DFT results

formula & symmetry & system & functional & remark & surface energy per unit area [J m⁻²] \\
\hline
tetragonal LaOF & P4/nmm & (100) surface, ending in LaOF over LaOF & r2SCAN & - & 0.92 \\
Cs4P2Se9(0 0 1) & C2/c & - & r²SCAN+rVV10 & - & 0.25 \\
CuPbY(20-23) & P6_3mc & - & r2SCAN & - & 1.23 \\
HfNb2Sn(0 1 0) & P2_1/m & thickness t = 7.2 Å & r2SCAN & - & 2.10 \\
Au2Ga4Sc3(0 1 0) & C2/m & Au2Ga4Sc3 termination above Au2Ga4Sc3 & r2SCAN & - & 1.44 \\
Ge4Ni7(1 0 0) & Imm2 & NSP calculation & r2SCAN & - & 1.46 \\
AsIrTe(1 0 0) & Pmn2_1 & thickness t = 5.9 Å & LDA & doubtful: it includes the strain energy of another functional's geometry & 1.57 \\
Al2BaSi2(1 0 1) & I4/mmm & thickness t = 4.0 Å & PBEsol & - & 1.01 \\
pyrite-type MgTe2 & Pa-3 & (302) surface & r²SCAN+rVV10 & - & 0.55 \\
Nb2PbS4Sn(0001) & P3m1 & - & r2SCAN & - & 0.07 \\
GaPd4Si(1 3 0) & Pmc2_1 & - & r2SCAN & - & 1.57 \\
NbCo2Ni & R-3m & (0001) surface, 18.5 Å film & SevenNet-l3i5 (machine-learned potential) & - & 1.86 \\
LaTe3Y(0 1 1) & Cmcm & Te termination above Te and Te & r²SCAN+rVV10 & - & 0.54 \\
FeMo2O8Rb(10-10) & P-3 & thickness t = 4.9 Å & r2SCAN & not the ground state; doubtful: it includes the strain energy of another functional's geometry & 0.60 \\
RbScTe2(11-20) & R-3m & thickness t = 8.5 Å & HISS & doubtful: it includes the strain energy of another functional's geometry & 0.37 \\
HgGeSe & P21/m & (110) surface & r²SCAN+rVV10 & - & 0.36 \\
Ca4O20Si4Ti3Zr(1 1 -1) & P-1 & - & r2SCAN & - & 0.81 \\
Ge2Mn3Ni7(1 1 4) & I4/mmm & - & r2SCAN & - & 1.79 \\
Al2Si2Tb(10-11) & P-3m1 & Al termination above Si & r2SCAN & - & 0.87 \\
Nb3S4(11-20) & P6_3/m & a half layer of S termination above Nb & r2SCAN & - & 0.92 \\
InNb3(1 1 0) & P4/mmm & thickness t = 7.2 Å & LDA & doubtful: it includes the strain energy of another functional's geometry & 2.18 \\
O6SrW2(0 0 1) & C2/m & - & r2SCAN & - & 0.93 \\
AlC3La3(1 0 0) & Pnma & - & r²SCAN+D4 & - & 0.64 \\
Ti5Co2Pd13 & C2/m & (20-1) surface & r2SCAN & - & 2.00 \\